At the Boltzmann equation in r2SCAN+U, with Zn's mass set to 24.3 level, AgPb2Zn2V3O12 (I4_1/acd) (temperature: 300, mass of: Zn, mass: 24.3) shows a mean width of the phonons, as a share of their frequency, at 300 K by the Boltzmann equation in r2SCAN+U, with one element's mass changed of 6.60 %, a share of the lattice thermal conductivity that is tunnelling between modes at 300 K by the Boltzmann equation in r2SCAN+U, with one element's mass changed of 66.74 %, a share of the heat-carrying phonons' scattering that is by four-phonon collisions at 300 K by the Boltzmann equation in r2SCAN+U, with one element's mass changed of 15.0 % and a free path beyond which half of the heat is carried at 300 K by the Boltzmann equation in r2SCAN+U, with one element's mass changed of 2.8 nm.